Simulation summary

When alunite (KAl3(SO4)2(OH)6) is calculated with r2SCAN, the shear modulus is 52.2 GPa, the Young's modulus is 123 GPa, the Poisson ratio is 0.18, the density is 2.83 g/cm³, the hydrostatic bulk modulus is 55.6 GPa and the universal anisotropy index is 0.96. In the lab, it shows a density of 2.822 g/cm³ (alunite, 298 K, X-ray). When Li4PbO4 in Cmcm is calculated with r2SCAN, the density is 5.08 g/cm³, the energy above competing phases is -13 meV/atom and the cohesive energy is 4.02 eV/atom. As measured, Li4PbO4 (Cmcm) has a density of 4.98 g/cm³ (orthorhombic). We ran r2SCAN on CaMgAmNbO6 in Pc, No. 7 and found that its field gradient Vzz (Ca) is -2.42 ×10²¹ V/m², its field gradient's asymmetry (Ca) is 0.53, its quadrupole coupling size (Ca) is 2.39 MHz, its highest NQR line (Ca) is 0.497 MHz, its field gradient Vzz (Mg) is -0.36 ×10²¹ V/m² and its field gradient's asymmetry (Mg) is 0.23. When Cs4SiTe4 in P-43n, No. 218 (at 300 K) is calculated with r²SCAN+rVV10, the cubic forces at classical thermal displacements percent of harmonic is 25, the four phonon percent of heat carrying phonons scattering is 7 and the tunnelling percent of conductivity is 41. We ran r2SCAN on TiCuAuGa in F-43m, No. 216 and found that its unscreened plasma energy of free electrons is 4.26 eV, its lowest plasmon is 13.73 eV, its sunlight absorbed by an opaque piece is 48 %, its daylight through a 10 nm film is 33 % and its mean interband ε2 from 800 to 2500 nm is 27. We ran LDA on YSbO2F2 in P-4m2, No. 115 and found that its calculated smallest direct gap is 2.538 eV. We ran r2SCAN on Na4Sn3S8 in C2/c and found that its volume is 24.5 Å³ per atom. We ran r²SCAN+rVV10 on orthorhombic Co2Si(101) on monoclinic HfSe3(001) and found that its shortest distance across is 2.17 Å and its interface dipole is 0.193 eV. We ran r2SCAN on Mo2Mn3Fe in P63/mmc, No. 194 and found that its volume is 12.9 Å³ per atom. We ran Boltzmann equation in r²SCAN+rVV10 on Mg3VS4 in P4/mmm, No. 123 (temperature: 300, grain: 20) (remark: without scattering by spins) and found that its mean lattice thermal conductivity at 300 K by the Boltzmann equation in r2SCAN is 16.81 W/(m K), its lattice thermal conductivity in its worst direction at 300 K by the Boltzmann equation in r2SCAN is 11.58 W/(m K), its ratio of the best direction's lattice thermal conductivity to the worst's at 300 K by the Boltzmann equation in r2SCAN is 1.68 and its mean lattice thermal conductivity in r2SCAN with dispersion forces at 300 K in grains of 20 nm is 6.5 W/(m K). We ran r2SCAN on Sc3Ru2Pd in P4/mmm, No. 123 and found that its mean Bader basin volume (Sc) is 10.3 Å³, its mean Bader basin volume (Ru) is 23.2 Å³ and its mean Bader basin volume (Pd) is 23.3 Å³. When MgAg5Zn6 in Immm, No. 71 is calculated with r2SCAN, the field gradient Vzz (Mg) is 0.44 ×10²¹ V/m², the field gradient's asymmetry (Mg) is 0.30, the quadrupole coupling size (Mg) is 2.12 MHz and the highest NQR line (Mg) is 0.625 MHz. When Mn(AsF6)2 in I-42d, No. 122 is calculated with r²SCAN+U, the Neel temperature is 0.42 K, the mean field temperature is 0.58 K, the Curie Weiss temperature is -0.22 K, the magnon bandwidth is 0.079 meV and the fastest magnon speed is 0.028 km/s. When CaCr6S8 in R-3, No. 148 is calculated with HSE06, the calculated band gap is 0.67 eV. We ran r2SCAN on Li5NBr2 in Immm, No. 71 and found that its electron Frohlich coupling is 1.85, its electron polaron binding is 78 meV, its electron polaron mass is 0.53 m_e, its hole Frohlich coupling is 9.04 and its mean longitudinal polar phonon is 41 meV. We ran r2SCAN on Ag2In in Cmcm, No. 63 and found that its volume is 18.9 Å³ per atom. We ran r2SCAN on Ga2SSe2 in Cm, No. 8 and found that its volume is 24.1 Å³ per atom. When Y2InSe in Cmcm, No. 63 is calculated with r²SCAN+rVV10, the states at the Fermi level per eV per atom of its element (Y 4d) is 0.64, the states at the Fermi level per eV per atom of its element (In 5s) is 0.015, the states at the Fermi level per eV per atom of its element (In 5p) is 0.35 and the states at the Fermi level per eV per atom of its element (Se 4p) is 0.048. We ran r²SCAN+rVV10 on SrCaSe2 in R-3m, No. 166 (at 300 K) and found that its lattice thermal conductivity (a) is 9.6 W/(m K), its lattice thermal conductivity (b) is 9.6 W/(m K) and its lattice thermal conductivity (c) is 10 W/(m K). When BaAmO3 in C2/c, No. 15 is calculated with r2SCAN, the electrons per atom (filled shells, Ba 5p) is 5.9, the band centre from the valence band top (filled shells, Ba 5p) is -12.19 eV, the electrons per atom (filled shells, Am 6d) is 1.4, the band centre from the valence band top (filled shells, Am 6d) is -3.72 eV, the electrons per atom (filled shells, Am 5f) is 5.9 and the band centre from the valence band top (filled shells, Am 5f) is -1.25 eV. We ran r²SCAN+rVV10 on PuCl2F in R3m, No. 160 and found that its site moments (Pu) is 4.44 μB. When LiPb2GaBr6 in R3, No. 146 is calculated with r²SCAN shifted to the HSE06 gap + SOC, the refractive index at long wavelengths is 2.22, the electronic permittivity is 4.94, the refractive index at 589 nm is 2.40, the birefringence at long wavelengths is 0.016, the birefringence at 589 nm is 0.018 and the onset of direct absorption at 1 per μm is 2.51 eV. When the Ga self-interstitial in Sc3GaO6 in R-3, No. 148 (in the growth that favours it most) is calculated with r²SCAN with HSE06 band edges (remark: further charges may be stable), the formation energy with Fermi level in mid gap is 3.07 eV. We ran r2SCAN on Cr2NiRh6 in Fmmm and found that its mean Bader charge (Cr) is 0.96 e, its mean Bader charge (Ni) is -0.03 e and its mean Bader charge (Rh) is -0.32 e.